[r2SCAN+rVV10] Ti₂O₃ (011̄2)/CoAl (110) interface: ideal work of separation = 1.90 J/m2, shortest film–substrate distance = 1.94 Å, contact potential difference (CPD) = -1.97 eV
[r2SCAN+rVV10] Au (111) deposited on Y₂SiO₅ (001) (X2 oxyorthosilicate structure) (remark: this method failed a lab check: a work of adhesion's change between two substrates): ideal work of separation = 0.76 J/m2, work of adhesion W_ad (at most 2γ_metal) = 0.76 J/m2, wetting angle θ = 112 °
[r2SCAN+rVV10] Cr (110) deposited on Al-ended Nb₂AlC (0001) (211 MAX structure): ideal work of separation = 3.77 J/m2, work of adhesion W_ad (at most 2γ_metal) = 3.77 J/m2, wetting angle θ = 78.2 °, interfacial distance = 2.15 Å
[r2SCAN+rVV10] Ni (111) deposited on Li₂O (110) (antifluorite structure) (remark: this method failed a lab check: a work of adhesion's change between two substrates): ideal work of separation = 1.27 J/m2, work of adhesion W_ad (at most 2γ_metal) = 1.27 J/m2, wetting angle θ = 119 °